formula	theory	calculated band-gap energy [eV]	experimental value
tetragonal strontium tin oxide	HSE06	3.48	SrSnO3 (perovskite, Pnma): optical gap 4.06 eV